DFT results

We ran HSE on K2PdS2 (space group #71) and found that its cell volume is 243.8 Å³ and its number of formula units Z is 2.

When TiTaAl4 (space group Amm2) is calculated with SevenNet-l3i5 (machine-learned potential), the cell volume is 192.6 Å³ and the number of atoms in the cell is 12.

When Pb3C2Ge (space group #156) is calculated with GGA-PBEsol, the cell volume (Z = 1) is 134.7 Å³.

We ran GGA-PBEsol on CaGaC (space group #129) and found that its cell volume (Z = 2) is 102.2 Å³.

When Mn2FePt9 (space group #164) is calculated with r²SCAN, the cell volume (12 atoms) is 178.4 Å³.

We ran r²SCAN on BaYAu2 (space group #123) and found that its cell volume is 108.1 Å³ and its number of atoms in the cell is 4.

When Ca7BeGe16O40 (space group #1) is calculated with HSE, the cell volume (64 atoms) is 726.4 Å³.

When Fe5Ni4Ir2Ga (space group #1) is calculated with PET-OMat-S (machine-learned potential), the cell volume is 146.1 Å³, the number of atoms in the cell is 12 and the volume per atom is 12.18 Å³.

We ran r²SCAN on Mg3TaO4 (space group Cmmm) and found that its cell volume (Z = 2) is 156.9 Å³.

When AlBN2 (space group #156) is calculated with PET-OMat-S (machine-learned potential), the cell volume is 33.44 Å³ and the number of atoms in the cell is 4.

When ordered Cd0.75Zn0.25Te0.5S0.5 (space group #25) is calculated with Stillinger-Weber (force field), the cell volume (8 atoms) is 221.8 Å³.

We ran r²SCAN on MgHfNiPt (space group #216) and found that its cell volume (Z = 4) is 254.6 Å³ and its volume per atom is 15.91 Å³.

We ran r²SCAN on Ti2Co4CuRh (space group #123) (remark: doubtful) and found that its cell volume is 195.0 Å³ and its number of formula units Z is 2.

We ran CHGNet 0.3.0 (machine-learned potential) on AuAg (space group #6) and found that its cell volume is 107.9 Å³ and its number of formula units Z is 3.

We ran r²SCAN on Co2B (space group #12) and found that its cell volume is 105.2 Å³ and its number of atoms in the cell is 12.

When Zr2CrWTa4C8 (space group P-1) is calculated with GGA-PBEsol (remark: doubtful: it relaxed to a cell whose proportions differ from the given one's by over 8%), the cell volume (16 atoms) is 175.9 Å³ and the volume per atom is 10.99 Å³.

We ran CHGNet 0.3.0 (machine-learned potential) on InGaSbAs (space group P3m1) and found that its cell volume is 119.3 Å³ and its number of formula units Z is 1.

We ran GGA-PBE on TiNb2CN2 (space group #107) and found that its cell volume (12 atoms) is 127.4 Å³.

We ran HSE on NbCoPd (space group Imm2) (remark: doubtful) and found that its cell volume (6 atoms) is 85.60 Å³ and its volume per atom is 14.27 Å³.

When Sc2MgCu2 (space group P4/mbm) is calculated with r²SCAN, the cell volume (Z = 2) is 182.1 Å³.

When Ba2LaInS5 (space group #36) is calculated with r²SCAN+rVV10, the cell volume is 991.8 Å³, the number of atoms in the cell is 36 and the volume per atom is 27.55 Å³.

When Ge5Sn3 (space group #156) is calculated with PET-OMAD-S (machine-learned potential), the cell volume is 216.9 Å³ and the number of formula units Z is 1.

When rutile MnO2 is calculated with vdW-DF (remark: not the ground state), the cell volume is 59.02 Å³ and the number of formula units Z is 2.

We ran GGA-PBEsol on Li (space group Fm-3m) and found that its cell volume (4 atoms) is 78.85 Å³.